First-principles data

Calculations on monoclinic ZrSeS2 (space group P21/m, #11) with r2SCAN+rVV10 yield a bulk over shear modulus of 1.63, a longitudinal sound speed of 4.05 km/s, a transverse sound speed of 2.35 km/s, a mean sound speed of 2.61 km/s, a Debye temperature of 276 K and a minimum lattice thermal conductivity of 0.61 W/(m K).
Calculations on tetragonal CsLiCoSe2 (space group I-4m2, #119) with r2SCAN+rVV10 yield a formation energy of -1.05 eV/atom.
Calculations on orthorhombic LiNi2O4 (space group Imma, #74) with HSE06 yield a theoretical least direct gap of 2.52 eV, a density of 4.90 g/cm³ and an energy above competing phases of 52 meV/atom.
Calculations on orthorhombic Ti2AgAl3 (space group Cmmm, #65) (ε_biax = +1.5% in the (010) plane) with TM yield a density of states within about 0.2 eV of the Fermi level of 0.504 states/eV per atom, an energy relative to the unstrained cell of 3.907 meV/atom and a mean in-plane stress, positive in tension of 2.952 GPa.
Calculations on the interface of CdZnO (Cd content 12.5%) with MgZnO (Mg content 6.25%), strained to Cd0.125Zn0.875O (0001) with HSE06 with spin–orbit coupling yield an electron barrier from the first layer into the second of 0.357 eV, a theoretical first layer's gap of 2.140 eV and a theoretical second layer's gap of 2.611 eV.
With r2SCAN, we obtain for tetragonal Cs3AgAuCl2Br3 (space group I4mm, #107) a mean electron effective mass of 0.44 m_e.
With r2SCAN+U and HSE06, we obtain for tetragonal CoZrSbO6 (space group P42nm, #102) a largest shear thickness coupling k2 of 0.6 %, a largest clamped film e31f of 0.53 C/m² and a largest harvesting figure of 1.5 GPa.
With r2SCAN+U, we obtain for Rb2MoOF5 (space group I4mm) a field gradient Vzz (Rb) of -0.78 ×10²¹ V/m², a field gradient's asymmetry (Rb) of 0.15, a quadrupole coupling size (Rb) of 2.51 MHz, a highest NQR line (Rb) of 1.26 MHz, a field gradient Vzz (Mo) of -2.58 ×10²¹ V/m² and a field gradient's asymmetry (Mo) of 0.00.
With r2SCAN+rVV10, we obtain for C10H10Cl4MnN2 (space group C2/c) an electrons per atom (filled shells, N 2p) of 2.9, a band centre from the valence band top (filled shells, N 2p) of -7.79 eV, an electrons per atom (filled shells, H 1s) of 0.6, a band centre from the valence band top (filled shells, H 1s) of -7.51 eV, an electrons per atom (filled shells, Mn 3d) of 5.2 and a band centre from the valence band top (filled shells, Mn 3d) of -1.90 eV.
Calculations on tetragonal Ca5Ag2Bi (space group I4/mcm, #140) with r2SCAN yield an electrons per atom (filled shells, Ag 4d) of 9.9, a band centre from the Fermi level (filled shells, Ag 4d) of -5.19 eV, an electrons per atom (filled shells, Bi 6s) of 1.9, a band centre from the Fermi level (filled shells, Bi 6s) of -11.13 eV, an electrons per atom (filled shells, Bi 6p) of 4.9 and a band centre from the Fermi level (filled shells, Bi 6p) of -2.65 eV.
With SevenNet-0 (machine-learned potential), we obtain for monoclinic Rb2ThPbSeS3 (space group Pm, #6) a shear modulus (Hill average) of 15.75 GPa, a Young's modulus (Hill average) of 40.42 GPa, a Poisson's ratio (Hill average) of 0.284, a longitudinal speed of sound in a polycrystal of 3.192 km/s, a transverse speed of sound in a polycrystal of 1.754 km/s and an elastic Debye temperature of 183.6 K.
Calculations on YAu4In3 (space group R-3m) with r2SCAN yield a permittivity at 633 nm (ε1) of -12 and a permittivity at 633 nm (ε2) of 23.
With r2SCAN with spin–orbit coupling, we obtain for orthorhombic BiCuSe2 (space group Pnma, #62) (remark: The undoped crystal's own electrons and holes change the coefficient by 10 μV/K or more up to 10¹⁹ per cm³ at 600 K and up to 10²⁰ at 900 K, and the second set's often at heavier doping and lower temperature too. Those values, of which some even have their sign reversed, hang on the gap, and on giving electrons and holes the same relaxation time. r2SCAN usually makes a gap too narrow) a undoped conductivity over relaxation time (300 K) of 0.0027 ×10¹⁸ per Ω m s, a undoped conductivity over relaxation time (600 K) of 0.30 ×10¹⁸ per Ω m s and a undoped conductivity over relaxation time (900 K) of 1.8 ×10¹⁸ per Ω m s.
Calculations on CsBrF6 (space group R-3m) with PBEsol yield a shear modulus (Hill average) of 4.81 GPa, a Young's modulus (Hill average) of 12.64 GPa, an elastic constant C11 of 18.85 GPa, an elastic constant C12 of 7.58 GPa and an elastic constant C13 of 7.30 GPa.
Calculations on Lu4AsTe3 (space group Cmmm) with PBEsol yield a volume of 25.5 Å³/atom.
Calculations on Ca3Al2Ge3 (space group Pnma) with r2SCAN (remark: metallic, and in good metals electrons carry most of the heat) yield a bulk over shear modulus of 1.25, a longitudinal sound speed of 5.65 km/s, a transverse sound speed of 3.52 km/s, a mean sound speed of 3.88 km/s, a Debye temperature of 407 K and a minimum lattice thermal conductivity of 0.88 W/(m K).
Calculations on monoclinic Zr3Sn4Sb2 (space group C2, #5) with r2SCAN yield a states at the Fermi level of 0.33 per eV per atom.
With r2SCAN, we obtain for tetragonal Pt12ZnSn3 (space group P4/mmm, #123) (remark: metallic, and in good metals electrons carry most of the heat) a bulk over shear modulus of 3.04, a longitudinal sound speed of 4.24 km/s, a transverse sound speed of 2.02 km/s, a mean sound speed of 2.28 km/s, a Debye temperature of 270 K and a minimum lattice thermal conductivity of 0.73 W/(m K).
With r2SCAN with spin–orbit coupling, we obtain for n-type carriers in triclinic ZnIn2TeS3 (space group P1, #1) a Seebeck coefficient at 300 K (doping 1e+18 per cm³) of -290 μV/K, a Seebeck coefficient at 300 K (doping 1e+19 per cm³) of -117 μV/K and a Seebeck coefficient at 300 K (doping 1e+20 per cm³) of -32 μV/K.
With r2SCAN+rVV10, we obtain for BaGdCuTe2Se (space group Cmcm) a formation energy of -1.59 eV/atom.
Calculations on BaCoF5 (space group P212121) with r2SCAN+U yield a shear modulus of 23.8 GPa, a Young's modulus of 60.3 GPa, a Poisson ratio of 0.27, a density of 4.92 g/cm³, a hydrostatic bulk modulus of 38.9 GPa and a universal anisotropy index of 1.6.
Calculations on monoclinic gallium niobate (space group C2/m, #12) (ε_biax = +0.75% in the (001) plane) with PBEsol yield a lowest optical phonon at the zone centre (negative if imaginary) of 101.7 cm⁻¹, a mean electronic relative permittivity of 4.594 and a long-wavelength refractive index (mean over directions) of 2.143.
With r2SCAN, we obtain for orthorhombic Sr2Mg3 (space group Fdd2, #43) a bulk modulus of 22 GPa.
Calculations on a (100)-oriented monoclinic Na4P4O8N4H4·2H2O surface (space group C2/c, #15) (top layer half a plane of Na2H2, then O, from the bulk band edges) with HSE06 yield a surface ionization energy of 5.54 eV.